DFT-r2SCAN run on Cd2LaNi (Cmcm), +1.5% uniaxial strain along [010], other dimensions held finished: ⟨dNN⟩ = 2.736 Å, d_min(Cd–first shell) = 2.775 Å, longest Cd bond length in the first coordination shell = 3.408 Å
BLYP run on KTP-type TlTiO(PO4) finished: optical dielectric constant = 4.31
DFT-r2SCAN run on Sc3Pd7 (C2/m) finished: B0 = 150 GPa
r2SCAN+rVV10 run on MnTa4C2S4 (R-3m) finished: modulus of elasticity in shear = 61 GPa, elastic modulus = 150 GPa
r2SCAN+D3(BJ) run on Nb2Mo3S7Se3 (Cm), two-dimensional crystal, 1 layer finished: cleaving energy = 0.5 J/m²
DFT-r2SCAN run on Pd6CuAl2 (P4_2/mnm) finished: absorption cross section per particle volume (C_abs/V) for a small sphere immersed in water, 400 to 700 nm = 21 μm²/μm³, absorption cross section per particle volume (C_abs/V) for a small sphere immersed in water, 700 to 1350 nm = 5.1 μm²/μm³
r2SCAN+U run on Li2AgCrF8 (Cmmm) finished: hull distance = 33 meV/atom, volumetric mass density = 3.93 g/cm3
r2SCAN+rVV10 run on Y6MnSb2 (P-62m) finished: atomic volume = 28 Å³ per atom
r2SCAN+rVV10 run on NiWO4(010) [P2/c]/SiO2(101) [I-42d] junction finished: smallest cross-interface atomic separation = 1.66 Å
r2SCAN+U run on Fe15O16 (P1) finished: spacing between the uppermost valence band and the next one of like spin = 0.11 eV, energy spacing ΔE between the α- and β-spin valence-band tops = 0.06 eV
DFT-r2SCAN run on Ba2Ga3Ge (Fmmm) finished: adhesion work on the Mg(0001) surface (r2SCAN meta-GGA) = 0.78 J/m²
DFT-r2SCAN run on TaNi2Ru (P4/mmm) finished: local magnetic moment on Ta = -0.05 μB, local magnetic moment on Ni = 0.27 μB, local magnetic moment on Ru = 0.14 μB
DFT-r2SCAN run on YGa3 (P6_3/mmc) finished: ρ(300 K) for 8 nm × 8 nm wire (r2SCAN, SOC-corrected where applicable) = 16.4 μΩ-cm, electron Drude lifetime τD at T = 300 K from r2SCAN, with spin–orbit correction if any = 12.0 fs, r2SCAN Ziman electron-phonon resistivity at 77 K, SOC-corrected where applicable = 3.17 μΩ-cm, plasma frequency (r2SCAN, with any SOC correction) = 4.62 eV, r2SCAN phonon-limited temperature coefficient of resistivity α at 300 K with any correction for spin-orbit coupling = 0.357 % per K, r2SCAN electrical resistivity anisotropy ratio (max/min, including any SOC correction) = 2.72
r2SCAN+rVV10 run on AgInAl4Se8 (C2) finished: average Bader charge of Ag = 0.31 e, average Bader charge of In = 1.16 e, average Bader charge of Al = 2.21 e, average Bader charge of Se = -1.29 e
DFT-r2SCAN run on NbIr3/O-terminated diamond(001) Schottky junction finished: interfacial energy = -0.39 J/m²
DFT-r2SCAN run on Mg3ZrNi8 (R3m) finished: formation energy per atom = -0.3 eV per atom
DFT-r2SCAN run on Hf2GeAs (R-3m) finished: theoretical SOC-corrected band gap = 0.00 eV
r2SCAN with HSE06 band edges run on Ag2ZnSiSe4 (I-4), Si vacancy (remark: further charges may be stable) finished: emission bandwidth at 300 K for hole capture by a center of charge -1 = 0.39 eV
DFT-r2SCAN run on NiAs-type MoN, +1.8% shear strain between [11-20] and [1-100] finished: ⟨dNN⟩ = 2.172 Å, d_min(N–first shell) = 2.172 Å, longest N bond length in the first coordination shell = 2.176 Å
DFT-HSE06 run on ZnFeP2O7 (P1) finished: theoretical band gap = 3.8 eV
DFT-r2SCAN run on Ru2Pt3 (R-3m) finished: ηQ(Ru) = 0.00
r2SCAN+rVV10 with HSE06 band edges run on CuAu(101)/Li3PO4(110) (lithiophosphate structure) finished: n-type Schottky barrier height = 4.91 eV
DFT-r2SCAN run on Zr2As2SeS (Imm2) finished: zz component of the As electric-field-gradient tensor in its principal axis system = 20.4 ×10²¹ V/m², ηQ(As) = 0.39, magnitude of CQ(As) = 153 MHz, frequency of the uppermost As NQR line = 78.6 MHz, zz component of the Se electric-field-gradient tensor in its principal axis system = 1.55 ×10²¹ V/m², ηQ(Se) = 0.55
r2SCAN+rVV10 run on NbTe4 (P4/mcc) finished: Δa/a (%) per 1% ΔV/V = 0.33, percent change in lattice parameter c per 1% change in volume = 0.35
r2SCAN+rVV10 run on Cs3Na2CuAs2 (P63/mmc) finished: formation energy per atom = -0.4 eV per atom
DFT-r2SCAN run on BaSiAs2S6 (C2), no spin finished: atomic volume = 29 Å³ per atom
r2SCAN+rVV10 run on C11H8AuCl2N (Cc) finished: ΔE(VB1–VB2) = 0.00 eV
DFT-r2SCAN run on CaY2Sn2 (P4/mbm) finished: real part of the dielectric function at 633 nm = 6.3, imaginary dielectric function ε2(633 nm) = 16
r2SCAN with HSE06 band edges run on SrSi on SiGe(110) finished: n-type Schottky barrier height = 0.64 eV, p-type Schottky barrier height = 0.40 eV
DFT-r2SCAN run on La2In8Al (P4/mmm) finished: unscreened Drude plasma energy = 4.97 eV, minimum unscreened plasma energy over polarizations = 4.83 eV, lowest plasmon energy = 11.75 eV, localized surface plasmon resonance quality factor −ε1/ε2 at 633 nm = 0.88, solar absorptance of an opaque sample = 26 %, visible light transmittance of a 10 nm film = 22 %
MS-B86bl run on InAl2As3 (Cc), gallium at the indium position, 1 in 8 (remark: doubtful: it includes the strain energy of another functional's geometry) finished: substitution energy = -0.2 eV
DFT-HSE06 run on MgO, fluorine-hydrogen pair (F_O–H_i) finished: metastable ε(2+/+) − Ev = 4.85 eV, metastable Ec − ε(2+/+) = 1.69 eV, metastable ε(+/0) − Ev = 2.55 eV, metastable Ec − ε(+/0) = 3.99 eV